First-principles data

formula & space group & theory & result \\
\hline
BaZrTeO6 & P312 & r2SCAN meta-GGA & volume of the unit cell 145.6 Å³; number of formula units Z 1 \\
θ-alumina & #12 & PET-OMAD-S+D3(BJ) (machine-learned potential) & volume of the unit cell 185.6 Å³; number of atoms in the cell 20 \\
trigonal NbWMoC3 (niobium tungsten molybdenum carbide) & #156 & DFT (PBE) & volume of the unit cell 64.97 Å³; number of formula units Z 1 \\
hexagonal HfWN2 (hafnium tungsten nitride) & #187 & DFT (PBE) & volume of the unit cell 44.45 Å³; number of formula units Z 1 \\